{"compound": "Ti6C2N", "space_group": "P4_2/mnm, no. 136", "method": "r²SCAN", "isochoric heat capacity (50 K) [J/(mol K)]": 13.5, "isochoric heat capacity (100 K) [J/(mol K)]": 63.9, "isochoric heat capacity (200 K) [J/(mol K)]": 135.9, "isochoric heat capacity (298 K) [J/(mol K)]": 171.9, "isochoric heat capacity (600 K) [J/(mol K)]": 208.8, "isochoric heat capacity (1000 K) [J/(mol K)]": 218.7}
{"compound": "Ba6Os2ON6", "space_group": "R-3, no. 148", "method": "r²SCAN", "isochoric heat capacity (50 K) [J/(mol K)]": 132, "isochoric heat capacity (100 K) [J/(mol K)]": 228, "isochoric heat capacity (200 K) [J/(mol K)]": 300, "isochoric heat capacity (298 K) [J/(mol K)]": 328, "isochoric heat capacity (600 K) [J/(mol K)]": 360, "isochoric heat capacity (1000 K) [J/(mol K)]": 369}
{"compound": "Sc2Ir", "space_group": "Fd-3m, no. 227", "method": "r²SCAN", "isochoric heat capacity (50 K) [J/(mol K)]": 24.3, "isochoric heat capacity (100 K) [J/(mol K)]": 48.9, "isochoric heat capacity (200 K) [J/(mol K)]": 66.0, "isochoric heat capacity (298 K) [J/(mol K)]": 70.5, "isochoric heat capacity (600 K) [J/(mol K)]": 73.8, "isochoric heat capacity (1000 K) [J/(mol K)]": 74.4}
{"compound": "Sr3Al2N4", "space_group": "Pnna", "method": "r²SCAN", "isochoric heat capacity (50 K) [J/(mol K)]": 35.1, "isochoric heat capacity (100 K) [J/(mol K)]": 81.0, "isochoric heat capacity (200 K) [J/(mol K)]": 140.4, "isochoric heat capacity (298 K) [J/(mol K)]": 173.7, "isochoric heat capacity (600 K) [J/(mol K)]": 208.8, "isochoric heat capacity (1000 K) [J/(mol K)]": 218.7}
{"compound": "molybdenum iron boride (Mo2FeB2)", "space_group": "P4/mbm, no. 127", "method": "r²SCAN", "isochoric heat capacity (50 K) [J/(mol K)]": 8.0, "isochoric heat capacity (100 K) [J/(mol K)]": 36.0, "isochoric heat capacity (200 K) [J/(mol K)]": 75.5, "isochoric heat capacity (298 K) [J/(mol K)]": 96.0, "isochoric heat capacity (600 K) [J/(mol K)]": 116.0, "isochoric heat capacity (1000 K) [J/(mol K)]": 121.5}
{"compound": "tetragonal BiOBr", "space_group": "P4/nmm", "method": "r2SCAN+rVV10", "isochoric heat capacity (50 K) [J/(mol K)]": 28.2, "isochoric heat capacity (100 K) [J/(mol K)]": 45.9, "isochoric heat capacity (200 K) [J/(mol K)]": 61.5, "isochoric heat capacity (298 K) [J/(mol K)]": 67.8, "isochoric heat capacity (600 K) [J/(mol K)]": 72.9, "isochoric heat capacity (1000 K) [J/(mol K)]": 74.1}
{"compound": "Hf3Si2", "space_group": "P4/mbm, no. 127", "method": "r²SCAN", "isochoric heat capacity (50 K) [J/(mol K)]": 31.0, "isochoric heat capacity (100 K) [J/(mol K)]": 68.0, "isochoric heat capacity (200 K) [J/(mol K)]": 101.5, "isochoric heat capacity (298 K) [J/(mol K)]": 113.0, "isochoric heat capacity (600 K) [J/(mol K)]": 121.5, "isochoric heat capacity (1000 K) [J/(mol K)]": 123.5}
{"compound": "olivine-type Mn2SiS4", "space_group": "Pnma, no. 62", "method": "r²SCAN", "isochoric heat capacity (50 K) [J/(mol K)]": 35.7, "isochoric heat capacity (100 K) [J/(mol K)]": 86.8, "isochoric heat capacity (200 K) [J/(mol K)]": 135.1, "isochoric heat capacity (298 K) [J/(mol K)]": 153.3, "isochoric heat capacity (600 K) [J/(mol K)]": 168.7, "isochoric heat capacity (1000 K) [J/(mol K)]": 172.2}
{"compound": "Rb3CuO2", "space_group": "P2_1/c, no. 14", "method": "r²SCAN", "isochoric heat capacity (50 K) [J/(mol K)]": 65.4, "isochoric heat capacity (100 K) [J/(mol K)]": 103.8, "isochoric heat capacity (200 K) [J/(mol K)]": 127.8, "isochoric heat capacity (298 K) [J/(mol K)]": 137.4, "isochoric heat capacity (600 K) [J/(mol K)]": 145.8, "isochoric heat capacity (1000 K) [J/(mol K)]": 148.2}
{"compound": "CrPSe4", "space_group": "C2/m, no. 12", "method": "r2SCAN+rVV10", "isochoric heat capacity (50 K) [J/(mol K)]": 43.8, "isochoric heat capacity (100 K) [J/(mol K)]": 87.0, "isochoric heat capacity (200 K) [J/(mol K)]": 123.6, "isochoric heat capacity (298 K) [J/(mol K)]": 136.2, "isochoric heat capacity (600 K) [J/(mol K)]": 145.8, "isochoric heat capacity (1000 K) [J/(mol K)]": 148.2}
{"compound": "BiMn(BO3)2", "space_group": "P-1", "method": "r2SCAN+U", "isochoric heat capacity (50 K) [J/(mol K)]": 29, "isochoric heat capacity (100 K) [J/(mol K)]": 71, "isochoric heat capacity (200 K) [J/(mol K)]": 128, "isochoric heat capacity (298 K) [J/(mol K)]": 163, "isochoric heat capacity (600 K) [J/(mol K)]": 214, "isochoric heat capacity (1000 K) [J/(mol K)]": 234}
{"compound": "KZnCrF6", "space_group": "P-31c", "method": "r2SCAN+U", "isochoric heat capacity (50 K) [J/(mol K)]": 41.4, "isochoric heat capacity (100 K) [J/(mol K)]": 95.4, "isochoric heat capacity (200 K) [J/(mol K)]": 161.1, "isochoric heat capacity (298 K) [J/(mol K)]": 189.0, "isochoric heat capacity (600 K) [J/(mol K)]": 214.2, "isochoric heat capacity (1000 K) [J/(mol K)]": 220.5}